Simulation summary

| Formula | System | Method | Remark | Result |
|---|---|---|---|---|
| non-crystalline La$_2$O$_3$ | magnesium interstitial defect ($\mathrm{Mg_{i}}$), avg. over sites | HSE06 | this method missed its lab check; a learned potential made the glass | +1 → +2 charge transition level above the valence band top, atoms fixed in the relaxed structure of charge state +1 2.64 eV; vertical charge transition level below the CBM, charge +1 to +2 2.12 eV; 0 → +1 charge transition level above the valence band top, atoms fixed in the relaxed structure of charge state 0 2.95 eV; vertical charge transition level below the CBM, charge 0 to +1 1.77 eV |
| non-crystalline Sc$_2$O$_3$ | oxygen self-interstitial ($\mathrm{O_{i}}$), avg. over sites | HSE06 | this method missed its lab check; a learned potential made the glass; only 1 of 6 sites gave a value | 0 → +1 charge transition level above the valence band top, atoms fixed in the relaxed structure of charge state 0 -0.39 eV; vertical charge transition level below the CBM, charge 0 to +1 5.71 eV; 0 → -1 charge transition level above the valence band top, atoms fixed in the relaxed structure of charge state 0 5.76 eV; vertical charge transition level below the CBM, charge 0 to -1 -0.25 eV; -1 → 0 charge transition level above the valence band top, atoms fixed in the relaxed structure of charge state -1 0.00 eV; vertical charge transition level below the CBM, charge -1 to 0 5.59 eV |
| non-crystalline TeO$_2$ | titanium on the tellurium site (TiTe), avg. over sites | HSE06 | this method missed its lab check; a learned potential made the glass | -1 → 0 charge transition level above the valence band top, atoms fixed in the relaxed structure of charge state -1 1.67 eV; vertical charge transition level below the CBM, charge -1 to 0 2.23 eV |
| non-crystalline Al$_2$HfO$_5$ | copper interstitial defect ($\mathrm{Cu_{i}}$), avg. over sites | HSE06 | this method missed its lab check; a learned potential made the glass | +2 → +1 charge transition level above the valence band top, atoms fixed in the relaxed structure of charge state +2 3.72 eV; vertical charge transition level below the CBM, charge +2 to +1 2.01 eV; +1 → +2 charge transition level above the valence band top, atoms fixed in the relaxed structure of charge state +1 0.71 eV; vertical charge transition level below the CBM, charge +1 to +2 5.02 eV; -1 → 0 charge transition level above the valence band top, atoms fixed in the relaxed structure of charge state -1 2.51 eV; vertical charge transition level below the CBM, charge -1 to 0 3.22 eV |
| non-crystalline SrTiO$_3$ | carbon interstitial defect ($\mathrm{C_{i}}$), avg. over sites | HSE06 | this method missed its lab check; a learned potential made the glass; only 3 of 6 sites gave a value | +3 → +2 charge transition level above the valence band top, atoms fixed in the relaxed structure of charge state +3 3.55 eV; vertical charge transition level below the CBM, charge +3 to +2 1.27 eV; +1 → 0 charge transition level above the valence band top, atoms fixed in the relaxed structure of charge state +1 4.68 eV; 0 → -1 charge transition level above the valence band top, atoms fixed in the relaxed structure of charge state 0 4.84 eV; vertical charge transition level below the CBM, charge 0 to -1 0.03 eV |
| non-crystalline Ta$_2$O$_5$ | oxygen self-interstitial ($\mathrm{O_{i}}$), avg. over sites | HSE06 | this method missed its lab check; a learned potential made the glass; only 3 of 6 sites gave a value | 0 → +1 charge transition level above the valence band top, atoms fixed in the relaxed structure of charge state 0 -0.04 eV; vertical charge transition level below the CBM, charge 0 to +1 4.97 eV |
| non-crystalline Al$_2$MgO$_4$ | carbon on the oxygen site (CO), avg. over sites | HSE06 | this method missed its lab check; a learned potential made the glass | +2 → +1 charge transition level above the valence band top, atoms fixed in the relaxed structure of charge state +2 4.65 eV; vertical charge transition level below the CBM, charge +2 to +1 0.53 eV; +1 → +2 charge transition level above the valence band top, atoms fixed in the relaxed structure of charge state +1 0.63 eV; vertical charge transition level below the CBM, charge +1 to +2 4.54 eV; +1 → 0 charge transition level above the valence band top, atoms fixed in the relaxed structure of charge state +1 4.99 eV; vertical charge transition level below the CBM, charge +1 to 0 0.18 eV |
| non-crystalline Zr$_2$Al$_2$O$_7$ | indium on the aluminum site (InAl), avg. over sites | HSE06 | this method missed its lab check; a learned potential made the glass; only 3 of 6 sites gave a value | +1 → 0 charge transition level above the valence band top, atoms fixed in the relaxed structure of charge state +1 2.27 eV; vertical charge transition level below the CBM, charge +1 to 0 3.21 eV; -1 → -2 charge transition level above the valence band top, atoms fixed in the relaxed structure of charge state -1 5.14 eV; vertical charge transition level below the CBM, charge -1 to -2 0.09 eV |
| non-crystalline Al$_2$O$_3$ | barium on the aluminum site (BaAl), avg. over sites | HSE06 | this method missed its lab check; a learned potential made the glass; only 3 of 6 sites gave a value | 0 → -1 charge transition level above the valence band top, atoms fixed in the relaxed structure of charge state 0 2.82 eV; vertical charge transition level below the CBM, charge 0 to -1 2.53 eV |
| non-crystalline SiO$_2$ | iridium on the silicon site (IrSi), avg. over sites | HSE06 | this method missed its lab check; a learned potential made the glass; HSE06 spreads holes too much in silica | +1 → 0 charge transition level above the valence band top, atoms fixed in the relaxed structure of charge state +1 3.17 eV; vertical charge transition level below the CBM, charge +1 to 0 4.32 eV; 0 → +1 charge transition level above the valence band top, atoms fixed in the relaxed structure of charge state 0 0.70 eV; vertical charge transition level below the CBM, charge 0 to +1 6.80 eV; 0 → -1 charge transition level above the valence band top, atoms fixed in the relaxed structure of charge state 0 5.40 eV; vertical charge transition level below the CBM, charge 0 to -1 2.09 eV |
| non-crystalline La$_2$Si$_2$O$_7$ | oxygen self-interstitial ($\mathrm{O_{i}}$), avg. over sites | HSE06 | this method missed its lab check; a learned potential made the glass | -1 → -2 charge transition level above the valence band top, atoms fixed in the relaxed structure of charge state -1 4.02 eV; vertical charge transition level below the CBM, charge -1 to -2 1.87 eV |
| non-crystalline SiN$_{1.333}$ | bromine interstitial defect ($\mathrm{Br_{i}}$), avg. over sites | HSE06 | this method missed its lab check in oxides; a learned potential made the glass; only 3 of 6 sites gave a value | 0 → +1 charge transition level above the valence band top, atoms fixed in the relaxed structure of charge state 0 -0.03 eV; vertical charge transition level below the CBM, charge 0 to +1 4.30 eV |
| non-crystalline LaAlO$_3$ | phosphorus on the aluminum site (PAl), avg. over sites | HSE06 | this method missed its lab check; a learned potential made the glass; only 2 of 6 sites gave a value | +1 → +2 charge transition level above the valence band top, atoms fixed in the relaxed structure of charge state +1 1.04 eV; vertical charge transition level below the CBM, charge +1 to +2 4.22 eV; +1 → 0 charge transition level above the valence band top, atoms fixed in the relaxed structure of charge state +1 4.91 eV; vertical charge transition level below the CBM, charge +1 to 0 0.35 eV |
| amorphous Si2N2O | Bi on Si's site, mean over sites | HSE06 | this method missed its lab check in oxides; a learned potential made the glass; only 2 of 6 sites gave a value | 0 → +1 charge transition level above the valence band top, atoms fixed in the relaxed structure of charge state 0 0.36 eV; vertical charge transition level below the CBM, charge 0 to +1 4.26 eV |
| non-crystalline HfO$_2$ | thallium on the hafnium site (TlHf), avg. over sites | HSE06 | this method missed its lab check; a learned potential made the glass; only 3 of 6 sites gave a value | 0 → -1 charge transition level above the valence band top, atoms fixed in the relaxed structure of charge state 0 2.61 eV; vertical charge transition level below the CBM, charge 0 to -1 2.96 eV |
| non-crystalline GeO$_2$ | cadmium on the germanium site (CdGe), avg. over sites | HSE06 | this method missed its lab check; a learned potential made the glass | -1 → -2 charge transition level above the valence band top, atoms fixed in the relaxed structure of charge state -1 5.00 eV; vertical charge transition level below the CBM, charge -1 to -2 0.22 eV; -2 → -1 charge transition level above the valence band top, atoms fixed in the relaxed structure of charge state -2 1.81 eV; vertical charge transition level below the CBM, charge -2 to -1 3.41 eV |